Simulation summary

Within PBE, LiNaS (F-43m) is found to have a unit cell volume of 239.2 Å³ and a number of atoms in the cell of 12.
NdAuPb (P63mc) was studied in PBEsol, where its volume of the unit cell (6 atoms) equals 152.3 Å³.
YLaAl4 (F-43m) was studied in r²SCAN, where its unit cell volume (Z = 4) equals 512.7 Å³.
NaIn2I3 (Immm) was studied in SCAN+rVV10, where its volume of the conventional unit cell equals 461.3 Å³ and its number of formula units Z equals 2.
BaYFe2O5 (P4/mmm) was studied in r²SCAN (remark: not the ground state), where its cell volume V equals 114.7 Å³ and its number of formula units Z equals 1.
SnGe2Te3 (Cm) was studied in PBE, where its volume of the conventional unit cell equals 363.2 Å³, its number of formula units Z equals 2 and its volume per atom equals 30.27 Å³.
Within BLYP, Ba2AuO2Br (R-3m) is found to have a cell volume (hexagonal axes) of 523.7 Å³, a number of atoms in the cell of 18 and a volume per atom of 29.09 Å³.
Within PET-MAD-S 1.6 (machine-learned potential), FeB-type hafnium monosilicide (Pnma) is found to have a conventional cell volume (Z = 4) of 135.5 Å³.
Sr2Bi2O2Se3 (C2/m) was studied in HSE06, where its conventional cell volume equals 446.4 Å³ and its number of formula units Z equals 2.
BePbSSe (P3m1) was studied in LDA, where its unit cell volume equals 92.24 Å³ and its number of atoms in the cell equals 4.
PdNb2S4Te2 (C2/m) was studied in r²SCAN+D3(BJ), where its unit cell volume (Z = 2) equals 390.4 Å³.
Within MACE-MPA-0 (machine-learned potential), Ba2CrReO6 (Fm-3m) is found to have a unit cell volume of 538.8 Å³ and a number of atoms in the cell of 40.